Calculated properties

According to r2SCAN meta-GGA, Mg7Zn5 (space group C2/m) has an interband imaginary permittivity ε″ at 0.5 eV of 129, an interband imaginary permittivity ε″ at 0.75 eV of 91, an interband imaginary permittivity ε″ at 1 eV of 53, an interband imaginary permittivity ε″ at 1.25 eV of 44, an interband imaginary permittivity ε″ at 1.5 eV of 53 and an interband imaginary permittivity ε″ at 2 eV of 25. According to r2SCAN meta-GGA, ScWFe4 (space group F-43m) has an interband imaginary permittivity ε″ at 3 eV of 19 and an interband imaginary permittivity ε″ at 5 eV of 8.8.